Simulation summary

Crystal, Symmetry, Theory, Result, measured
tetragonal V₃Fe₅B₂, #127, r²SCAN, E_above_hull 249 meV per atom; E_coh 5.14 eV/atom; density of states at the Fermi level 0.38 per eV per atom; bare electronic specific heat coefficient γ 8.8 mJ/(mol K²); ρ 7.44 g/cm^3, -
cubic iron (Fe), #227, r²SCAN, E_above_hull 128 meV per atom; E_coh 4.54 eV/atom; density of states at the Fermi level 0.21 per eV per atom; bare electronic specific heat coefficient γ 0.49 mJ/(mol K²); ρ 7.53 g/cm^3, "Fe (Im-3m): Sommerfeld coefficient 4.98 mJ/(mol K²) (low temperature, low-temperature heat capacity), density 7.8 g/cm³ (99.98% pure); Fe (bcc, Im-3m): cohesive energy 4.28 eV per atom (extrapolated to 0 K)"
Ca2Pt6B, Fm-3m, r²SCAN, E_above_hull 22 meV per atom; E_coh 5.75 eV/atom; density of states at the Fermi level 0.45 per eV per atom; bare electronic specific heat coefficient γ 9.45 mJ/(mol K²); ρ 14.62 g/cm^3; formation energy with SOC -0.761 eV/atom, -
monoclinic LaCuAg₂, #15, r²SCAN, E_above_hull 38 meV per atom; E_coh 3.59 eV/atom; density of states at the Fermi level 0.61 per eV per atom; bare electronic specific heat coefficient γ 5.80 mJ/(mol K²); ρ 8.31 g/cm^3, -